Simulation summary

[LDA] Sr-Au-Zn-In compound SrAu₄ZnIn (I4̄m2): volume of the unit cell (Z = 2) = 265.2 Å³
[MACE-MPA-0 (machine-learned potential)] Ti₅C₄O (R3̄m): cell volume V (hexagonal axes, 30 atoms) = 304.5 Å³
[r2SCAN] HfZr₃CN₃ (Pm3̄m): cell volume = 97.44 Å³, number of formula units Z = 1, volume per atom = 12.18 Å³
[r²SCAN+U] CeMgF6 (P21/c): unit cell volume = 261.9 Å³, number of formula units Z = 2
[PBE] wurtzite ZnO (P6₃mc): conventional cell volume (4 atoms) = 49.37 Å³
[r2SCAN] V4CNH2 (P2/c): unit cell volume = 130.1 Å³, number of atoms in the cell = 16
[r²SCAN+D3] α-SrSiO3 (C2/c): volume of the unit cell (60 atoms) = 883.8 Å³, volume per atom = 14.73 Å³
[r2SCAN] Dy-Cu-Sn compound DyCuSn (P6₃mc): unit cell volume (Z = 2) = 127.7 Å³
[Stillinger-Weber (force field)] ordered Cd₀.₇₅Zn₀.₂₅S (P4̄m2): unit-cell volume = 187.5 Å³, number of atoms in the cell = 8
[PET-OMat-S (machine-learned potential)] Sc₃B₅N₈ (Cm): conventional cell volume = 305.8 Å³, number of atoms in the cell = 32
[PBEsol] Sn₂SeS₃ (R3̄m): volume of the conventional unit cell (hexagonal axes) = 862.9 Å³, number of formula units Z = 6, volume per atom = 23.97 Å³
[r2SCAN] gadolinium palladium phosphide Gd₃Pd₇P₄ (C2/m): cell volume = 472.1 Å³, number of atoms in the cell = 28, volume per atom = 16.86 Å³